compound & space group & theory & remark & result \\
\hline
Ru$_{3}$Co$_{5}$ & Pmm2, orthorhombic & MACE-MPA-0 (machine-learned potential) & - & unit cell volume 96.96 Å³; number of formula units Z 1 \\
MoFeSi2 & P21 & r2SCAN & - & volume of the unit cell (Z = 2) 104.2 Å³ \\
Sr$_{3}$Bi$_{2}$S$_{4}$Te$_{2}$ & R$\bar{3}$m, rhombohedral & HSE06+D3(BJ) & - & unit cell volume (hexagonal axes) 918.9 Å³; number of formula units Z 3 \\
Magnéli phase Ti$_{8}$O$_{15}$ & - & r²SCAN+U & - & cell volume V 488.5 Å³; number of atoms in the cell 46 \\
ZrMoB$_{2}$ & Pmc2$_{1}$, orthorhombic & r2SCAN & - & cell volume V (Z = 2) 94.16 Å³ \\
Ag$_{2}$CuSnTe$_{4}$ & I$\bar{4}$2m, tetragonal & r2SCAN & - & volume of the unit cell (16 atoms) 494.2 Å³ \\
Mg$_{3}$Ag$_{6}$Ga & P4mm, tetragonal & r2SCAN & - & unit-cell volume (10 atoms) 176.1 Å³ \\
CsTlSe & C2/m, monoclinic & PBEsol & - & unit-cell volume (Z = 4) 478.7 Å³; volume per atom 39.89 Å³ \\
Y$_{3}$PON$_{4}$ & I4/mcm, tetragonal & r2SCAN & - & conventional cell volume (Z = 4) 428.4 Å³; volume per atom 11.90 Å³ \\
rhombohedral barium titanate & R3m, rhombohedral & PBE & - & cell volume (hexagonal axes) 202.1 Å³; number of atoms in the cell 15; volume per atom 13.47 Å³ \\
Co2PdZn8 & Immm & r2SCAN & - & unit-cell volume (22 atoms) 298.5 Å³ \\
BaVMnP$_{2}$ & I$\bar{4}$m2, tetragonal & PBEsol & doubtful & unit cell volume (10 atoms) 186.2 Å³ \\
zinc blende silicon carbide & - & PBE+D3 & - & cell volume V (8 atoms) 82.88 Å³; volume per atom 10.36 Å³ \\
W₃ReS₂Se₆ & P3m1 & rev-vdW-DF2 & - & volume of the conventional unit cell (Z = 1) 239.8 Å³ \\
LiAlSiO$_{4}$ & I$\bar{4}$, tetragonal & r2SCAN & - & cell volume 161.1 Å³; number of atoms in the cell 14 \\
SbI$_{3}$Cl$_{8}$ & P$\bar{1}$, triclinic & r²SCAN+D4 & - & cell volume (Z = 1) 385.6 Å³ \\